DFT results

## ZrSn$_2$O$_6$ [Pnnm]
DFT (r2SCAN) results
mean atomic volume: 12 Å³ per atom